Simulation summary

stibnite Sb₂S₃
functional: r2SCAN with spin–orbit coupling
undoped conductivity over relaxation time (900 K): 0.0017 ×10¹⁸ per Ω m s

SrRh₂B₂N (I4/mmm)
functional: DFT (r2SCAN)
states at the Fermi level: 0.24 per eV per atom

CoNi₃P₂ (Ibam)
functional: DFT (r2SCAN)
elastic constant (C44): 30.6 GPa
elastic constant (C55): 62.7 GPa
elastic constant (C66): 32.2 GPa

LaRh (Cmcm)
functional: DFT (r2SCAN)
mean Bader basin volume (La): 22.2 Å³
mean Bader basin volume (Rh): 25.0 Å³

MnTaV₂O₈ (Cmmm)
functional: r2SCAN with spin–orbit coupling
magnetic anisotropy constant: 0.019 MJ/m³
magnetic anisotropy energy: 0.0050 meV per magnetic atom
spin magnetisation: 0.56 T

V2S (P4/nmm)
functional: r2SCAN with spin–orbit coupling
magnetic anisotropy constant: -0.11 MJ/m³

Tl₅AsSe₄Br₂ (Amm2)
functional: r2SCAN+rVV10
energy above hull: 44 meV/atom
cohesive energy: 2.88 eV/atom
density: 6.76 g/cm³
formation energy with spin-orbit coupling: -0.436 eV/atom

ordered SbSeBr₀.₅Cl₀.₅ (Pm)
functional: rev-vdW-DF2
volume: 29 Å³/atom